Formula; Space group; Method; Mean Bader charge (Ga) [e]; Mean Bader charge (Sn) [e]
Ga2Sn; Fd-3m; r2SCAN meta-GGA; -0.06; 0.13